crystal & space group & method & remark & result \\
\hline
SrAg2Si2 & No. 139 & DFT (r2SCAN) & - & cell volume V (10 atoms) 201.9 Å³ \\
fcc copper & - & r2SCAN+rVV10 & - & cell volume V 45.14 Å³; number of atoms in the cell 4 \\
Sr4MgTi3O10 & No. 139 & MACE-MPA-0 (machine-learned potential) & - & cell volume V 483.4 Å³; number of atoms in the cell 36 \\
caesium tin bromide & No. 140 & PBEsol0 & - & cell volume V (Z = 4) 755.5 Å³; volume per atom 37.78 Å³ \\
Zr3InC4 & Pm-3m & DFT (r2SCAN) & - & cell volume V 106.2 Å³; number of formula units Z 1; volume per atom 13.28 Å³ \\
Mg6Cu2Pd & No. 164 & DFT-PBEsol & - & cell volume V 155.2 Å³; number of formula units Z 1; volume per atom 17.24 Å³ \\
C34H44 & No. 2 & rVV10 & doubtful: the cell isn't fully relaxed & cell volume V (Z = 1) 634.4 Å³ \\
ScGa5 & No. 65 & DFT (r2SCAN) & - & cell volume V 207.6 Å³; number of formula units Z 2 \\
Nb2MoRu9 & No. 123 & DFT-PBE & - & cell volume V (12 atoms) 174.9 Å³ \\
CdAl2SnO6 & P-3m1 & MACE-MPA-0+D3(BJ) (machine-learned potential) & - & cell volume V 116.5 Å³; number of atoms in the cell 10 \\
Ga2SiS & I-42d & DFT (r2SCAN) & - & cell volume V 344.3 Å³; number of formula units Z 4 \\
Ba2CuO2F & No. 166 & DFT (r2SCAN) & - & cell volume V (hexagonal axes) 387.3 Å³; number of atoms in the cell 18 \\
La3Ge & No. 221 & DFT (r2SCAN) & - & cell volume V 116.8 Å³; number of formula units Z 1; volume per atom 29.19 Å³ \\
L21 MgNi2Sb & - & r2SCAN+rVV10 & - & cell volume V 225.8 Å³; number of formula units Z 4 \\
HfAg & Cmcm & DFT (r2SCAN) & - & cell volume V 156.9 Å³; number of formula units Z 4 \\
NaBiMoO4(SO4) & I-4 & DFT (r2SCAN) & - & cell volume V 302.4 Å³; number of formula units Z 2 \\
LiMg3Ti7SiO16 & No. 1 & r2SCAN+U & - & cell volume V 303.8 Å³; number of formula units Z 1 \\
RbCoRhF6 & Imma & PBE+U & - & cell volume V 577.4 Å³; number of atoms in the cell 36 \\
MgPbGeO4 & No. 26 & DFT (LDA) & doubtful: the cell isn't fully relaxed & cell volume V 173.4 Å³; number of atoms in the cell 14 \\
BaAg2GaSn & No. 129 & r2SCAN+SOC & - & cell volume V 251.3 Å³; number of atoms in the cell 10 \\
TaW2 & Fd-3m & DFT-PBE & - & cell volume V (Z = 8) 420.2 Å³ \\
Ra2SrHf3O9 & No. 194 & DFT (r2SCAN) & - & cell volume V (30 atoms) 458.1 Å³ \\
Sr4AuZn3 & No. 25 & SevenNet-0 (machine-learned potential) & - & cell volume V (8 atoms) 252.7 Å³ \\
Pb5S4Se & No. 12 & DFT-PBEsol & - & cell volume V 524.6 Å³; number of formula units Z 2 \\
SrVF6 & R-3m & revPBE0 & - & cell volume V (hexagonal axes) 323.6 Å³; number of atoms in the cell 24; volume per atom 13.48 Å³ \\
Bi2OS2 & No. 129 & r2SCAN+D3(BJ) & - & cell volume V (10 atoms) 216.6 Å³ \\
Ba2Pt3CuSn4 & No. 115 & DFT (LDA) & - & cell volume V 229.5 Å³; number of atoms in the cell 10 \\
Pd3Ni3Ge2Si & P-62m & DFT-PBEsol & - & cell volume V 115.8 Å³; number of formula units Z 1 \\
CsRuIrAs2 & No. 66 & DFT (r2SCAN) & - & cell volume V 486.4 Å³; number of formula units Z 4 \\
germanium carbide & No. 166 & DFT (r2SCAN) & - & cell volume V (hexagonal axes) 148.0 Å³; number of atoms in the cell 12 \\
V6MoRh & No. 65 & DFT (r2SCAN) & - & cell volume V (Z = 2) 215.5 Å³; volume per atom 13.47 Å³ \\
Pt5Cu & No. 123 & EAM (force field) & - & cell volume V 85.89 Å³; number of formula units Z 1 \\